DFT results

r²SCAN run on triclinic ScTi3S6 (scandium titanium sulfide) (P-1) finished: Pugh's ratio B/G = 1.38, longitudinal acoustic velocity = 6.25 km s⁻¹, transverse elastic wave velocity vt = 3.80 km s⁻¹, average elastic wave velocity vm = 4.20 km s⁻¹, ΘD = 466 K, minimum lattice thermal conductivity = 1.1 W/(m·K)